Calculated properties

crystal  symmetry  theory  remark  result
C₁₀H₂₂MnN₄O₁₆P₄  P1̄  HSEsol  -  magnetic moment per formula unit 5.00 μB
silver manganese selenide AgMnSe₂  I4̄2d  r2SCAN  not the ground state  magnetic moment per formula unit 0.00 μB
intermetallic CoNiCu  I4mm  PBEsol  another spin order may be lower  magnetic moment per formula unit 2.14 μB
cobalt aluminum chromium oxide Co₃Al₃Cr₂O₁₂  R3  r2SCAN+U  -  total moment μ_tot 0.00 μB per formula unit
LaYSn6  Fm-3m  r2SCAN  -  magnetic moment per formula unit 0.00 μB
AgCu₂SbTe₄  I4̄  r2SCAN+rVV10  -  total moment μ_tot 0.00 μB per formula unit
SrCuSi₂O₆  P4/m  r2SCAN  -  magnetic moment per formula unit 0.00 μB
strontium holmium niobium oxide Sr₂HoNbO₆  Fm3̄m  r2SCAN  4f moments left out  magnetic moment 0.00 μB/formula unit
titanium iron germanide Ti₂Fe₃Ge  R3̄m  r2SCAN  -  total spin moment 4.1 μB per formula unit
Li₂Ca₂SiTe  Pmc2₁  r2SCAN+rVV10  -  total spin moment 0.00 μB per formula unit
W2SeSI2  Imm2  optB86b-vdW  -  magnetic moment per formula unit 0.00 μB
tantalum nickel phosphide Ta₂Ni₃P₄  Cmce  PBE  -  total magnetic moment per formula unit 0.00 μB
indium vanadium oxide In₃VO₇  R3m  r2SCAN  -  magnetic moment 0.00 μB/formula unit
NiAs-type CrTe  P63/mmc  LDA  -  magnetic moment 3.33 μB/formula unit
lithium palladium fluoride Li₂PdF₆  P4₂/mnm  r2SCAN+rVV10  -  magnetic moment per formula unit 0.00 μB
lanthanum yttrium oxide LaYO₃  Ibca  r2SCAN  -  net magnetic moment 0.00 μB per formula unit
Pu2Cl3F  C2/m  r2SCAN+U  -  total spin moment per formula unit 0.00 μB
Al4CO4  Cmc21  SCAN  -  total spin moment per formula unit 0.00 μB
intermetallic Mo₃Re₄Al  Im3̄m  PBEsol  -  net magnetic moment 0.00 μB per formula unit
scandium gallium sulfide ScGaS₃  Cmc2₁  HSE06+D3  -  total magnetic moment 0.00 μB/formula unit
intermetallic TaMnNi₅Rh  Pmmm  SCAN  another spin order may be lower  magnetic moment per formula unit 5.41 μB
K₂FeGeTe₄  I4̄2m  WC  -  magnetic moment per formula unit 4.0 μB
Y4AsSe3  P63/mmc  PBEsol  -  net moment per formula unit 0.00 μB
lithium magnesium oxide Li₄Mg₃O₅  R3̄m  r2SCAN  -  net moment 0.00 μB/formula unit